Within r2SCAN, BaTiAs2 [R-3m] is found to have a density of 5.59 g/cm³, an energy above competing phases of 127 meV/atom, a cohesive energy of 4.19 eV/atom and a states at Fermi level of 0.21 per eV per atom.